Computed values

GaHg2CuTe3S (Cm, monoclinic)
functional: r2SCAN
volume of the conventional unit cell: 460.3 Å³
number of formula units Z: 2

La2Ba2O2SeS2 (C2/m, monoclinic)
functional: SevenNet-0 (machine-learned potential)
cell volume V (18 atoms): 496.1 Å³

orthorhombic calcium titanate
functional: rigid-ion Morse (force field)
unit-cell volume: 224.7 Å³
number of atoms in the cell: 20

lutetium chloride (LuCl3) (Immm, orthorhombic)
functional: PBE
cell volume V: 263.1 Å³
number of formula units Z: 2

Ge2SSe (P4/mmm, tetragonal)
functional: LDA
volume of the conventional unit cell: 82.18 Å³
number of atoms in the cell: 4

L12 trititanium aluminide (Pm-3m, cubic)
functional: PBE
unit cell volume: 66.47 Å³
number of atoms in the cell: 4

CdHg4SeTe4 (R3m)
functional: optB88-vdW
unit-cell volume (hexagonal axes): 1082 Å³
number of formula units Z: 3

Ta2Te3 (C2/m, monoclinic)
functional: r2SCAN+rVV10
cell volume (Z = 4): 529.4 Å³

MoNaLiO4 (I-4, tetragonal)
functional: LDA
volume of the conventional unit cell (14 atoms): 213.5 Å³

GaCoNi2 (I4/mmm, tetragonal)
functional: r2SCAN
unit cell volume (8 atoms): 89.76 Å³

CuAg2SbS4 (I-42m, tetragonal)
functional: r2SCAN
volume of the conventional unit cell: 358.1 Å³
number of atoms in the cell: 16

CaRu2GeAs (I4mm)
functional: optB88-vdW
cell volume V (Z = 2): 185.5 Å³

Y2CaS3 (P63/mmc, hexagonal)
functional: r2SCAN
conventional cell volume (Z = 2): 261.8 Å³

HgAg2SiSeTe3 (Cm, monoclinic)
functional: r2SCAN
volume of the unit cell: 481.4 Å³
number of formula units Z: 2

Ni31Si12 (P321, trigonal)
functional: OFR2
volume of the unit cell: 457.1 Å³
number of formula units Z: 1
volume per atom: 10.63 Å³

AuCaSr3 (Pm-3m, cubic)
functional: PBEsol
volume of the unit cell: 221.1 Å³
number of formula units Z: 1

Ag6Ga4Al2Se5S7 (P1)
functional: PBEsol
conventional cell volume: 531.5 Å³
number of atoms in the cell: 24

ThMgN2 (P3m1, trigonal)
functional: HSE06+D3
conventional cell volume (Z = 1): 62.48 Å³

pyrite-type platinum diphosphide (Pa-3, cubic)
functional: SevenNet-0 (machine-learned potential)
volume of the conventional unit cell: 190.4 Å³
number of formula units Z: 4

WMoZrO8 (Cm, monoclinic)
functional: OFR2
remark: doubtful: it relaxed to a cell whose proportions differ from the given one's by over 8%
volume of the unit cell: 323.4 Å³
number of formula units Z: 2
volume per atom: 14.70 Å³

AuNaSe (I4/m, tetragonal)
functional: r2SCAN
cell volume V: 711.4 Å³
number of formula units Z: 8

CuFeSr2O4 (C2/m, monoclinic)
functional: r2SCAN
conventional cell volume (Z = 4): 481.6 Å³

Ni2ZrHf (Amm2, orthorhombic)
functional: r2SCAN
volume of the conventional unit cell: 130.1 Å³
number of formula units Z: 2
volume per atom: 16.26 Å³

In3Zn2Ca3 (Cmcm, orthorhombic)
functional: r2SCAN
conventional cell volume (32 atoms): 817.3 Å³

InSc2YN4 (P2/m, monoclinic)
functional: PET-MAD-S 1.6 (machine-learned potential)
volume of the unit cell: 100.1 Å³
number of formula units Z: 1

indium vanadate (InVO4) (Pban, orthorhombic)
functional: r2SCAN
unit cell volume (12 atoms): 130.2 Å³

Mn2Sr2OTe2F2 (I4/mmm, tetragonal)
functional: r2SCAN+rVV10
volume of the conventional unit cell: 357.3 Å³
number of atoms in the cell: 18
volume per atom: 19.85 Å³

low cristobalite (silica)
functional: HSE06
conventional cell volume (Z = 4): 181.4 Å³

MoVN (P4/nmm, tetragonal)
functional: r2SCAN+SOC
volume of the unit cell (6 atoms): 66.06 Å³
volume per atom: 11.01 Å³

InZnAgMn (P4mm, tetragonal)
functional: LDA
remark: doubtful: it relaxed to a cell whose proportions differ from the given one's by over 8%
volume of the conventional unit cell (4 atoms): 60.01 Å³
volume per atom: 15.00 Å³

AuCs4Br3 (Cmmm, orthorhombic)
functional: PBEsol
volume of the unit cell (16 atoms): 741.9 Å³

PdGeSe (P213, cubic)
functional: r2SCAN+rVV10
unit cell volume (Z = 4): 222.0 Å³